Computed values

monoclinic Fe2W2MoO12 (P2_1/c) was studied in r2SCAN+U, where its unit cell volume equals 1119 Å³, its number of atoms in the cell equals 68 and its volume per atom equals 16.46 Å³.
tetragonal BaMn2As2O (P4/mmm) was studied in DFT-PBEsol, where its unit cell volume (6 atoms) equals 105.3 Å³.
trigonal WMo3S7Te (P3m1) was studied in GFN1-xTB (tight binding), where its conventional cell volume equals 212.2 Å³ and its number of formula units Z equals 1.
orthorhombic tungsten monoboride was studied in DFT-r2SCAN, where its cell volume V (Z = 4) equals 83.00 Å³.
Within MACE-MPA-0 (machine-learned potential), tetragonal Hf2ZrGeO8 (P-4m2) is found to have a unit cell volume of 134.4 Å³ and a number of atoms in the cell of 12.
Within DFT-HSE06, trigonal Ti5Mo4 (P-3m1) is found to have a volume of the unit cell (9 atoms) of 143.8 Å³.
Pd11Ni2Ga3Al2 (C2/m) was studied in DFT-PBE, where its unit-cell volume equals 522.4 Å³, its number of formula units Z equals 2 and its volume per atom equals 14.51 Å³.
Within PET-MAD-S 1.6 (machine-learned potential), hexagonal diamond silicon (P6_3/mmc) is found to have a unit cell volume (4 atoms) of 80.84 Å³ and a volume per atom of 20.21 Å³.
Ca2Ir3Al (R-3m) was studied in DFT-r2SCAN, where its cell volume (hexagonal axes, Z = 3) equals 320.0 Å³.
Within DFT-PBEsol, monoclinic Ga6P3Sb2As (Cm) is found to have a cell volume (Z = 2) of 553.2 Å³.
Ti2Al2C3 (C2/m) was studied in DFT-r2SCAN, where its volume of the conventional unit cell equals 158.6 Å³ and its number of atoms in the cell equals 14.
InGaN2 (P3m1) was studied in DFT-PBEsol, where its unit-cell volume equals 53.41 Å³ and its number of formula units Z equals 1.